At the DFT-r2SCAN level, FePt6Zn (P4/mmm) shows a N(E_F) with SOC of 0.75 per eV per atom and a cohesive energy with SOC of 4.94 eV/atom.
At the DFT-r2SCAN level, TaW3 (Cmmm) shows a N(E_F) with SOC of 0.38 per eV per atom and a cohesive energy with SOC of 7.64 eV/atom.
According to r2SCAN+rVV10, RbNa2Te4 (C2/c) has a N(E_F) with SOC of 0.35 per eV per atom.
At the DFT-r2SCAN level, ErPt (Pnma) shows a N(E_F) with SOC of 0.52 per eV per atom.
At the DFT-r2SCAN level, CeOs2B2 (Fddd) shows a N(E_F) with SOC of 0.88 per eV per atom.
At the DFT-r2SCAN level, ZrNiPtAl (F-43m) shows a N(E_F) with SOC of 0.67 per eV per atom and a cohesive energy with SOC of 5.56 eV/atom.
According to DFT-r2SCAN, Ba2Pt4AgGe3 (P-4m2) has a N(E_F) with SOC of 0.53 per eV per atom.
At the DFT-r2SCAN level, Am2Nb2O7 (Cmc21) shows a N(E_F) with SOC of 0.66 per eV per atom.
At the DFT-r2SCAN level, W2CuP3 (C2/m) shows a N(E_F) with SOC of 0.34 per eV per atom and a cohesive energy with SOC of 5.15 eV/atom.
At the DFT-r2SCAN level, La8Ag2Au (C2/m) shows a N(E_F) with SOC of 0.93 per eV per atom.
At the DFT-r2SCAN level, NaHg5 (Cmmm) shows a N(E_F) with SOC of 0.33 per eV per atom.
According to DFT-r2SCAN, Cu2InSn2 (C2/c) has a N(E_F) with SOC of 0.30 per eV per atom.